Computed values

When the AuSn (0001)/NbTe2 (20-1) interface is calculated with r2SCAN+rVV10, the shortest distance across the interface is 2.62 angstrom.
We ran PBEsol on tetragonal AlPd3 in I4/mmm and found that its V/N is 14.3 Å^3/atom.
When hexagonal Ga2Pd3Y in P6/mmm is calculated with r2SCAN, the CIE 1976 lightness is 80, the a* is -4, the CIELAB yellow-blue coordinate b* is 18 and the C*ab is 19.
When the Ti2O3 (11-20)/MgO (100) interface is calculated with r2SCAN+rVV10, the shortest distance across the interface is 1.99 angstrom and the interfacial dipole energy is 1.81 eV.